* Ca0.875Sr0.125SiO3 [P-1], random alloy: r2SCAN ΔE_mix 1.6 meV/atom, regular-solution coefficient of the mixing energy 0.072 eV per shared site, D_calc 3.18 g cm⁻³, excess volume relative to Vegard's law 0.1 %
* SnP2O6 (stannous metaphosphate) [R-3]: DD-RSH-CAM with spin-orbit coupling calculated DD-RSH-CAM minimum direct gap minus fundamental gap 0.03 eV
* KNa2TlI4 [P2/m]: r2SCAN shifted to the HSE06 gap+SOC static index of refraction (electronic only) 1.98, ion-clamped dielectric constant 3.93, refractive index at a wavelength of 589 nm 2.07, optical anisotropy Δn in the long-wavelength limit 0.039, Δn at 589 nm 0.050, Abbe value 14
* CuRhO2(01-12) (R-3m) on HfSiO4(110) (I4_1/amd): r2SCAN+rVV10 work of separation 1.13 J m-2, shortest film–substrate distance 1.89 Å, interface dipole Δ -0.68 eV